Simulation summary

Q: What does DFT-r2SCAN give for Al1 Mn1 V2 (#71)?
A: The elastic constant C11 is 146 GPa, the elastic constant C12 is 57.6 GPa, the elastic constant C13 is 71.3 GPa, the elastic constant C22 is 241 GPa, the elastic constant C23 is 21.8 GPa and the elastic constant C33 is 204 GPa.

Q: What does DFT-r2SCAN give for Cu1 F6 Te1 (#2)?
A: The elastic constant C45 is -3.5 GPa, the elastic constant C46 is -1.3 GPa and the elastic constant C56 is 13.5 GPa.